DFT results

PrMn4Al8(101) slab (I4/mmm), top layer PrMn2Al2, then Al and, on the other side, top layer Al, then Al and Mn2Al2 / r2SCAN / mean surface energy 1.54 J/m² / mean tensile surface stress averaged over directions 0.3 N/m
OsO2F4 (P61) / DD-RSH-CAM / calculated smallest direct gap 6.067 eV